Simulation summary

PdH (palladium hydride) (Fm-3m, cubic)
functional: revTPSS
unit cell volume (8 atoms): 68.00 Å³
volume per atom: 8.500 Å³

Sr2Ti2SnO8 (C2/m)
functional: MACE-MPA-0 (machine-learned potential)
volume of the conventional unit cell: 372.6 Å³
number of atoms in the cell: 26

ErScNi (Pm, monoclinic)
functional: r²SCAN
volume of the conventional unit cell: 244.6 Å³
number of formula units Z: 4

dolomite-type CdMgC2O6 (R-3)
functional: GGA-PBEsol
unit cell volume (hexagonal axes): 309.0 Å³
number of formula units Z: 3
volume per atom: 10.30 Å³

Cs2SnGeBr3Cl3 (Pmmm)
functional: PET-OMat-S (machine-learned potential)
volume of the unit cell (10 atoms): 356.9 Å³

CaF2-type nickel disilicide
functional: GGA-PBE
unit cell volume: 161.8 Å³
number of atoms in the cell: 12

beta-quartz germanium dioxide (P6₂22, hexagonal)
functional: GGA-PBE
unit-cell volume: 152.4 Å³
number of formula units Z: 3
volume per atom: 16.93 Å³

Ti3Mo13 (Amm2)
functional: GGA-PBEsol
unit cell volume: 489.3 Å³
number of formula units Z: 2